Compound & Symmetry & Theory & Result \\
\hline
SrRhCd2 & Cmcm, orthorhombic & r2SCAN & Sr 4d contribution to N(E_F) in states per eV per Sr atom 0.46; Rh 4d contribution to N(E_F) in states per eV per Rh atom 0.58; Cd 4d contribution to N(E_F) in states per eV per Cd atom 0.010 \\
SrPtAl9 & P63/mmc, hexagonal & r2SCAN & Sr 4d contribution to N(E_F) in states per eV per Sr atom 0.26; Pt 5d contribution to N(E_F) in states per eV per Pt atom 0.11; Al 3p contribution to N(E_F) in states per eV per Al atom 0.18 \\
LaMgPt & P-62m, hexagonal & r2SCAN & La 5d contribution to N(E_F) in states per eV per La atom 1.24; La 4f contribution to N(E_F) in states per eV per La atom 0.15; Pt 5d contribution to N(E_F) in states per eV per Pt atom 0.17 \\
La8Mg2Ag & C2/m, monoclinic & r2SCAN & La 5d contribution to N(E_F) in states per eV per La atom 1.17; La 4f contribution to N(E_F) in states per eV per La atom 0.12; Ag 4d contribution to N(E_F) in states per eV per Ag atom 0.087 \\